Calculated properties

* LiNbO3-type lithium tantalate: AM05 unit-cell volume (hexagonal axes, Z = 6) 318.2 Å³, volume per atom 10.61 Å³
* MgNi2 in Pnma: HISS unit-cell volume 146.9 Å³, number of formula units Z 4
* CdZnSeTe in R3m: GGA-PBE unit-cell volume (hexagonal axes) 355.6 Å³, number of formula units Z 3
* 2H-silicon: LDA unit-cell volume 78.22 Å³, number of atoms in the cell 4
* tetragonal Y₂AuPd₃ in P4mm: GGA-PBEsol unit-cell volume (6 atoms) 113.5 Å³
* CeIr2Sn2 in P4/nmm: PET-OMat-S (machine-learned potential) unit-cell volume 218.1 Å³, number of atoms in the cell 10, volume per atom 21.81 Å³
* orthorhombic BeSiO₂(SO₄) in P2₁2₁2₁: r²SCAN unit-cell volume 458.6 Å³, number of formula units Z 4
* tetragonal CsTa₄Ru₇Ge₂As₄ in I4̄m2: r2SCAN+rVV10 unit-cell volume 671.8 Å³, number of atoms in the cell 36, volume per atom 18.66 Å³
* hexagonal Ta₂Nb₃VN₆ in P6̄m2: optPBE-vdW unit-cell volume 126.3 Å³, number of formula units Z 1
* triclinic C₂H₁₄CuF₈N₂O₄V₂ in P1̄: r2SCAN+U+rVV10 unit-cell volume (33 atoms) 288.1 Å³
* Li2Pu2Br7 in P-1: r2SCAN+rVV10 unit-cell volume (11 atoms) 488.3 Å³
* hexagonal Sr₂MgGeTe in P6₃/mmc: r2SCAN+rVV10 unit-cell volume 309.6 Å³, number of formula units Z 2
* trigonal Hf₂(CN₂)N₂ in P3̄m1: rev-vdW-DF2 unit-cell volume (7 atoms) 86.24 Å³, volume per atom 12.32 Å³
* triclinic PdSeBr₂ in P1̄: r2SCAN+rVV10 unit-cell volume (Z = 2) 203.3 Å³
* trigonal PbSi₂O₆ in P3̄1m: PBE0 unit-cell volume 86.31 Å³, number of atoms in the cell 9, volume per atom 9.590 Å³
* ZnS in I4/m: HSE unit-cell volume 380.0 Å³, number of atoms in the cell 16